DFT results

Crystal & Symmetry & Functional & Remark & Total magnetic moment [μB/formula unit] \\
\hline
SrGa$_{2}$GeO$_{6}$ & C2/m, monoclinic & DFT-HSE06 & - & 0.00 \\
Sc$_{2}$BC$_{2}$ & I4/mmm, tetragonal & r2SCAN+rVV10 & - & 0.00 \\
Zr$_{2}$Cr$_{2}$CN$_{3}$ & Imm2, orthorhombic & DFT-PBEsol & another spin order may be lower & 1.08 \\
NaLa$_{2}$FeO$_{6}$ & R-3, rhombohedral & r2SCANh & other calculations of this phase find no net moment & 3.0 \\